- CaSn(PO4)2 (C2/m): r2SCAN meta-GGA shortest P–O distance 1.50 Å, shortest Sn–O distance 2.00 Å, shortest Ca–O distance 2.33 Å
- LaRhH6 (R-3m): DFT-LDA cell volume per atom 8.6 A^3/atom
- wurtzite CdS (P63mc), interstitial Cd: DD-RSH-CAM (remark: further charges may be stable) charge-state transition level (+2/+1) referenced to the VBM 2.38 eV, charge-state transition level (+2/+1) under the CBM 0.44 eV, charge-state transition level (+1/0) referenced to the VBM 2.59 eV, charge-state transition level (+1/0) under the CBM 0.23 eV
- tetragonal Bi4Po2O9Br2 (P4mm): r²SCAN+rVV10 energy separation ΔE to the next valence band 0.04 eV
- Ta3WMo8 (Immm): r2SCAN meta-GGA width of the hyperbolic frequency range 0.00 eV, average interband contribution to Im(ε) in the 800–2500 nm range 37
- Sc2Pd9Pt (P4/mmm): r2SCAN meta-GGA ħω_p 3.70 eV, Fermi velocity vF (rms) 3.51 ×10⁵ m/s, ρ·λ 15.6 ×10⁻¹⁶ Ω m², lowest plasma frequency ωp 2.40 eV, highest plasma frequency ωp in any direction 4.20 eV, resistivity scaling figure of merit ρλ for the best axis 12.8 ×10⁻¹⁶ Ω m²
- rhombohedral strontium bismuth oxide SrBiO3 (R-3): r2SCAN meta-GGA partial DOS of Sr 4d states at EF per eV and Sr atom 0.014, partial DOS of Bi 6s states at EF per eV and Bi atom 0.091, partial DOS of Bi 6p states at EF per eV and Bi atom 0.005, partial DOS of O 2p states at EF per eV and O atom 0.080
- trigonal magnesium manganese platinum oxide MgMnPtO6 (P-31c): r2SCAN meta-GGA Fermi-level DOS including spin-orbit effects 0.44 per eV per atom, cohesion energy calculated with SO coupling 4.39 eV atom⁻¹
- monoclinic Ba2As2Te5 (P21): r²SCAN+rVV10 shortest As–Te distance 2.60 Å, shortest Ba–Te distance 3.46 Å
- orthorhombic HfZr2PdCu2Al3 (Amm2): r2SCAN meta-GGA partial DOS of Hf 5d states at EF per eV and Hf atom 0.72, partial DOS of Zr 4d states at EF per eV and Zr atom 0.80, partial DOS of Pd 4d states at EF per eV and Pd atom 0.10, partial DOS of Cu 3d states at EF per eV and Cu atom 0.15, partial DOS of Al 3p states at EF per eV and Al atom 0.20
- W3MoSe8 (P-6m2): r²SCAN+rVV10 electron band mass 0.74 m_e
- trigonal Sn2GeSe3 (P3m1), +1.6% (11-20) biaxial strain, out-of-plane dimension fixed: MACE-MPA-0 (machine-learned potential) lowest zone-center optical phonon frequency (negative if imaginary) 31.64 cm⁻¹
- cubic Zn4OTe3 (P-43m), +3% (001) biaxial strain, out-of-plane dimension fixed: r2SCAN meta-GGA lowest zone-center optical phonon frequency (negative if imaginary) 57.30 cm⁻¹
- KVOF4 (P21/c): r2SCAN meta-GGA highest LO frequency of the IR-active modes 1100 cm⁻¹
- orthorhombic C14H12Ag2N8S2 (Aea2): r²SCAN+rVV10 shifted to the HSE06 gap long-wavelength refractive index 1.93, clamped-ion dielectric permittivity ε(∞) 3.73, index of refraction at 589 nm 2.03, optical birefringence (λ → ∞) 0.562, birefringence value (Δn) at λ = 589 nm 0.694, energy at which direct absorption first reaches 1 per micrometre 3.29 eV
- cubic Fe3Ga intermetallic (Pm-3n): r2SCAN meta-GGA R at λ = 450 nm 52 %, R at λ = 550 nm 60 %, R at λ = 633 nm 63 %, R at λ = 650 nm 63 %